HfZrNb2Si2 in I4mm, #107 / DFT-LDA / DOS near EF (about ±0.2 eV): 0.452 states/eV per atom
IrPt7 in Fm-3m, #225 / r2SCAN meta-GGA / DOS near EF (about ±0.2 eV): 1.633 states/eV per atom